First-principles data

formula, symmetry, case, method, mean atomic volume [Å³ per atom]
LaLiNi, Pnma, -, DFT (r2SCAN), 20.5
Ti4Mn3Rh, P4/mmm, -, DFT (PBEsol), 13.1
AuMn2S4, Fd-3m, -, DFT (r2SCAN), 18.8
InSnZr, Cmcm, -, DFT (r2SCAN), 22.7
Ca5InZn4, P4/mmm, -, DFT (r2SCAN), 25.2
CuSr2Zn2, C2/m, -, DFT (r2SCAN), 26.6
ScSnTe, P4/nmm, -0.5% biaxial strain in the (001) plane, DFT (LDA), 23.2
GeMgN2, I-42d, -, DFT (r2SCAN), 11.7